Crystal & Space group & Case & Method & Result \\
\hline
Sr$_6$N$_2$Po$_3$ & I4/mmm, #139 & - & r2SCAN+rVV10 & electron density-of-states effective mass 0.27 m₀; CB effective density of states at room temperature 3.6e+18 cm⁻³; CB1–CB2 separation 0.27 eV; effective hole mass 1.1 m₀; density-of-states mass m$_d$* for holes 4.1 m₀; 300 K effective density of valence-band states N$_V$ 2.1e+20 cm⁻³ \\
CaLaIn$_6$ & P4/mmm, #123 & - & r²SCAN & electron occupation of the 5p subshell per indium atom 2.0; normalized first moment of the occupied In 5p projected density of states about E$_F$ -2.61 eV \\
aluminum oxide & C2/c, #15 & - & r²SCAN & minimum Al–O interatomic distance 1.73 Å \\
HgCd$_3$Cl$_8$ & R-3m, #166 & O substituting for Cl (O$_{\mathrm{Cl}}$), site 18h at 0.16 0.84 0.58 & r2SCAN+rVV10 with HSE06 band edges & number of unpaired electrons in the +2 charge state 1; number of unpaired electrons in the +1 charge state 0.00; number of unpaired electrons in the 0 charge state 1; number of unpaired electrons in the -1 charge state 0.00 \\